At the r2SCAN level, Zr4Ru3Zn (No. 47) shows an interband ε2 (3 eV) of 18 and an interband ε2 (5 eV) of 12.

At the r2SCAN level, MoMnGaC (No. 187) shows an interband ε2 (3 eV) of 19 and an interband ε2 (5 eV) of 14.

At the r2SCAN level, Ti2Ni2CuAl5 (No. 127) shows an interband ε2 (3 eV) of 17 and an interband ε2 (5 eV) of 9.9.

According to r2SCAN, BaIr2Ge2 (No. 139) has an interband ε2 (3 eV) of 10 and an interband ε2 (5 eV) of 6.7.

According to r2SCAN, Hf3CuSi3 (No. 12) has an interband ε2 (3 eV) of 15 and an interband ε2 (5 eV) of 11.

At the r2SCAN level, Y2Ir5B4 (Fmmm) shows an interband ε2 (0.5 eV) of 20, an interband ε2 (0.75 eV) of 7.7, an interband ε2 (1 eV) of 13, an interband ε2 (1.25 eV) of 23, an interband ε2 (1.5 eV) of 26 and an interband ε2 (2 eV) of 21.

According to r2SCAN, ZrNiPtAl (No. 216) has an interband ε2 (3 eV) of 11 and an interband ε2 (5 eV) of 11.

At the r2SCAN level, BaRhSn2 (No. 63) shows an interband ε2 (0.5 eV) of 42, an interband ε2 (0.75 eV) of 28, an interband ε2 (1 eV) of 24, an interband ε2 (1.25 eV) of 15, an interband ε2 (1.5 eV) of 13 and an interband ε2 (2 eV) of 8.8.

At the r2SCAN level, Ca3IrZn3 (No. 12) shows an interband ε2 (3 eV) of 7.2 and an interband ε2 (5 eV) of 3.6.

According to r2SCAN, La3InGe2 (No. 71) has an interband ε2 (0.5 eV) of 37, an interband ε2 (0.75 eV) of 27, an interband ε2 (1 eV) of 33, an interband ε2 (1.25 eV) of 26, an interband ε2 (1.5 eV) of 25 and an interband ε2 (2 eV) of 17.

According to r2SCAN, Y2Cu (No. 62) has an interband ε2 (3 eV) of 9.8 and an interband ε2 (5 eV) of 5.3.

According to r²SCAN+rVV10, AsTe (No. 139) has an interband ε2 (3 eV) of 7.2 and an interband ε2 (5 eV) of 3.3.